{"compound": "PbNi₂GeO₆", "space_group": "R3, rhombohedral", "method": "r2SCAN+U", "energy above the hull (EAH) [meV/atom]": 65, "mass density [g/cm3]": 7.66, "ΔH_f (incl. SOC) [eV per atom]": -1.340}
{"compound": "(NH₄)₂S₂O₈", "space_group": "P2₁/c, monoclinic", "method": "r2SCAN+rVV10", "N 2p orbital occupancy per atom": 4.2, "mean energy of the filled nitrogen 2p states measured from the valence band edge [eV]": -6.58, "H 1s orbital occupancy per atom": 0.4, "mean energy of the filled hydrogen 1s states measured from the valence band edge [eV]": -6.80, "S 3p orbital occupancy per atom": 1.3, "mean energy of the filled sulfur 3p states measured from the valence band edge [eV]": -5.82}
{"compound": "Sr₆S₅", "space_group": "C2/m, monoclinic", "method": "r2SCAN+rVV10", "conduction-band effective mass [m_0]": 0.57}
{"compound": "Zr6PdIn", "space_group": "Pm-3", "method": "r2SCAN meta-GGA", "local magnetic moment on Zr [μB]": 0.03}
{"compound": "TiSnS2Se2", "space_group": "P-3m1", "method": "r2SCAN+D3(BJ)", "volume [Å3/atom]": 22.6}
{"compound": "BaCaMnS3", "space_group": "Cmcm", "method": "r2SCAN+rVV10", "d_NN(Mn–S) [Å]": 2.35, "d_NN(Ca–S) [Å]": 2.78, "d_NN(Ba–S) [Å]": 3.21}
{"compound": "TbFe₄Al₈", "space_group": "I4/mmm, tetragonal", "method": "r2SCAN meta-GGA", "volume-normalised absorption cross-section of a small spherical particle in water over 400–700 nm [μm²/μm³]": 15, "volume-normalised absorption cross-section of a small spherical particle in water over 700–1350 nm [μm²/μm³]": 5.6}
{"compound": "BaMg2AsSb", "space_group": "P3m1", "method": "r2SCAN meta-GGA", "volume [Å3/atom]": 29.7}